Computed values

crystal; symmetry; functional; result
LuVO₃ perovskite; -; hybrid DFT (HSE06); "volume of the unit cell 218.6 Å³; number of atoms in the cell 20"
Mg₃Zn₅Ge₄; P4̄3m; hybrid DFT (HSE06); "volume of the unit cell 231.4 Å³; number of formula units Z 1"
Pt₃Cd; Cmmm; DFT (r2SCAN); volume of the unit cell (Z = 2) 128.0 Å³
CdHgSeTe; P3m1; Stillinger-Weber (force field); "volume of the unit cell 123.6 Å³; number of formula units Z 1"
θ-Al2Cu; I4/mcm; MACE-MPA-0 (machine-learned potential); "volume of the unit cell 179.0 Å³; number of formula units Z 4"
InGa5I6; C2/m; r2SCAN+rVV10; "volume of the unit cell 847.9 Å³; number of atoms in the cell 24"
LaMoO₄Br; Pc; DFT (r2SCAN); "volume of the unit cell 468.4 Å³; number of atoms in the cell 28"
V₂Mn₃; C2/m; DFT (r2SCAN); volume of the unit cell (10 atoms) 137.4 Å³